First-principles data

| Crystal | Symmetry | Case | Theory | Remark | Result |
|---|---|---|---|---|---|
| Ca3C3Se | P3m1 | - | r²SCAN shifted to the HSE06 gap | - | refractive index n (λ → ∞) 2.33; electronic dielectric constant 5.42; n(589 nm) 2.66; zero-frequency electronic birefringence Δn(0) 0.584; optical birefringence at 589 nm 0.853; direct absorption onset at α = 1 μm⁻¹ 2.31 eV |
| Cu2GaBS4 | #82 | calculated at 600 K | r2SCAN | - | heat-carrier mean free path (median) 55 nm; median v_g of heat-carrying phonons 3.0 km s⁻¹; κ-weighted median phonon relaxation time 14 ps |
| CaPdGa3 | #63 | - | r2SCAN | - | plasma frequency 4.16 eV; Fermi-surface rms average of v_F 7.06 ×10⁵ m/s; ρλ 21.3 ×10⁻¹⁶ Ω m²; minimum unscreened plasma frequency 3.86 eV; largest principal plasma frequency 4.47 eV; ρλ product along the best axis 19.5 ×10⁻¹⁶ Ω m² |
| Ba2SrCaSb2O | Immm | - | r²SCAN+rVV10 | - | formation energy -1.89 eV/atom |
| LaPt2In3 | #191 | - | r2SCAN | metallic, and in good metals electrons carry most of the heat | Pugh's ratio B/G 2.54; longitudinal sound velocity 3.84 km s⁻¹; transverse speed of sound 1.95 km s⁻¹; mean sound speed 2.19 km s⁻¹; θ_D 232 K; κ_min 0.55 W/(m K) |
| Sc3Ru2Al | #123 | - | PBEsol | without LO-TO splitting | highest Γ-point phonon frequency 329 cm-1 |
| Ba3CaIr2O9(10-10) | #164 | outermost layer a half-occupied layer of O, subsurface O | r2SCAN | - | outward relaxation of surface O atoms relative to the slab center -0.29 angstrom |
| MnRhPdGa | #216 | - | LDA | - | computed E_gap 0.00 eV |
| ZnTiSb(PO4)3 | R3c | - | r²SCAN + spin-orbit coupling | - | r2SCAN-calculated gap including spin-orbit effects 1.51 eV |
| chalcopyrite In0.5Al0.5As | - | - | r²SCAN + spin-orbit coupling | - | valence-band spin-orbit splitting Δ_SO 0.31 eV; VB spin splitting 0.00 meV; CB spin splitting 0.00 meV |
| Sc6Ge5 | #72 | - | r2SCAN | - | imaginary part of the dielectric constant due to interband transitions at 3 eV 13; imaginary part of the dielectric constant due to interband transitions at 5 eV 10 |
| Ir3Si5 | P21/c | B on Si's site, site 4e at 0.26 0.51 0.71, in the growth that favours it most | r²SCAN with HSE06 band edges | - | defect formation energy E^f for a mid-gap Fermi level 0.78 eV |